Simulation summary

Cu₂Pd₅Sb (114) surface (space group I4/mmm); RPBE; CO adsorption energy (RPBE) -1.26 eV
ikunolite (Bi₄S₃) (space group R-3m), (0001) facet; RPBE; CO adsorption energy (RPBE) -0.01 eV; COOH adsorption energy (RPBE) 0.83 eV; E_ads(CO) − E_ads(COOH) (RPBE) -0.84 eV
WAl (space group P4/nmm), (001) surface; RPBE; CO adsorption energy (RPBE) -0.982 eV